DFT results

According to r2SCAN with HSE06 band edges, a Na-on-Pr antisite in NaPrSe2O8 in #2 (remark: further charges may be stable) has a unpaired electrons outside 4f shells (charge -1) of 1 and a unpaired electrons outside 4f shells (charge -2) of 0.00.

According to r2SCAN with HSE06 band edges, Ho on the Ba site in Ti4Ba2O9F2 in #12 (remark: further charges may be stable) has a unpaired electrons outside 4f shells (charge +1) of 0.00 and a unpaired electrons outside 4f shells (charge 0) of 1.

At the r2SCAN with HSE06 band edges level, Dy on the Hf site in hafnium oxysulfide in #198 (remark: further charges may be stable) shows a unpaired electrons outside 4f shells (charge 0) of 1 and a unpaired electrons outside 4f shells (charge -1) of 0.00.

According to r2SCAN+rVV10 with HSE06 band edges, Nd on the Pd site in palladium iodate in #61 (remark: further charges may be stable) has a unpaired electrons outside 4f shells (charge +1) of 0.00 and a unpaired electrons outside 4f shells (charge 0) of 1.

According to r2SCAN with HSE06 band edges, Zr on Tb's site in TbHo3S6 in P21/m (remark: further charges may be stable) has a unpaired electrons outside 4f shells (charge +1) of 0.00 and a unpaired electrons outside 4f shells (charge 0) of 1.